Computed values

formula, symmetry, theory, result
CaZr5C3, "P1, No. 1", r²SCAN, unit-cell volume 986.6 Å³; number of formula units Z 6; volume per atom 18.27 Å³
CdIn3, Pm-3m, r²SCAN, cell volume 100.8 Å³; number of atoms in the cell 4
SrGa2H2, "P-3m1, No. 164", SevenNet-0 (machine-learned potential), cell volume 81.04 Å³; number of formula units Z 1
In4AlP2N3, Imm2, MS-PBEl, unit cell volume (Z = 2) 366.1 Å³; volume per atom 18.31 Å³